| formula | space group | theory | remark | result |
|---|---|---|---|---|
| Na4FeO4 | C2/c | r2SCAN+U | - | total magnetic moment 4.00 μB/formula unit |
| KLiMnO3 | No. 12 | r2SCAN+U | - | magnetic moment 0.00 μB per formula unit |
| LaNiIrAl5 | Imm2 | r2SCAN meta-GGA | - | magnetic moment 0.00 μB per formula unit |
| RbYbInTe3 | Cmcm | r2SCAN+rVV10 | - | total magnetic moment 0.13 μB/formula unit |
| TiZn2 | P63/mmc | LAK | - | total moment μ_tot 1.36 μB per formula unit |
| Co8MnAl3Ga4 | No. 221 | HSEsol | another spin order may be lower | total magnetic moment per formula unit 9.66 μB |
| rubidium tantalate | No. 160 | r2SCAN meta-GGA | - | magnetic moment per formula unit 0.00 μB |
| Mg3In | No. 166 | r2SCAN+rVV10 | - | total magnetic moment 0.00 μB per formula unit |
| Rh3Cu3Ni2 | R-3m | revPBE | another spin order may be lower | magnetic moment 2.54 μB per formula unit |
| PtCo4Pd | No. 10 | DFT (PBEsol) | another spin order may be lower | magnetic moment per formula unit 7.43 μB |
| Fe2SSe | No. 21 | r2SCAN meta-GGA | - | magnetic moment 0.00 μB per formula unit |
| Ba2MnVO6 | P4/mmm | DFT (PBEsol) | another spin order may be lower | magnetic moment per formula unit 3.03 μB |
| BaSr3Mn4O12 | No. 187 | DFT (PBE) | not the ground state | net magnetic moment 12.0 μB per formula unit |
| TlAlCrF7 | No. 7 | r2SCAN+rVV10 | - | total spin moment 0.00 μB/formula unit |
| Cs2NaNi3RhTe6 | No. 166 | r2SCAN meta-GGA | - | total magnetic moment 0.00 μB per formula unit |
| Cs2Co2Te2Cl | No. 139 | r2SCAN+rVV10 | the magnetic order is undecided | net magnetic moment 4.52 μB per formula unit |